Computed values

C6Cr12Fe11 (Fm-3m, cubic)
functional: DFT (PBE)
unit cell volume: 1132 Å³
number of atoms in the cell: 116
volume per atom: 9.760 Å³